DFT results

Crystal  Symmetry  Case  Functional  Result
Y3IrAl3GeSi  P-6  -  r²SCAN  interband ε2 (0.5 eV) 16; interband ε2 (0.75 eV) 5.6; interband ε2 (1 eV) 7.2; interband ε2 (1.25 eV) 14; interband ε2 (1.5 eV) 18; interband ε2 (2 eV) 19
Y2Ag2TeSe3  Cm, No. 8  negative charge carriers (e⁻)  HSE06 + spin-orbit coupling  highest power factor over relaxation time (with a coefficient of at least 100 microvolt per K, 300 K) 3.9 ×10¹⁰ W/(m K² s); highest power factor over relaxation time (with a coefficient of at least 100 microvolt per K, 600 K) 14 ×10¹⁰ W/(m K² s)